DFT results

- W$_{2}$Nb (P-3m1), (10-10) slab, film 15.6 angstroms in thickness: DFT-r2SCAN surface energy 3.54 J/m^2
- Li2Cu2HfS4 (C2/m): r²SCAN shifted to the HSE06 gap refractive index at 589 nm approximately along c* 2.72, refractive index along the b axis at 589 nm 3.05, index of refraction at 5° to the a-axis for a wavelength of 589 nm 3.23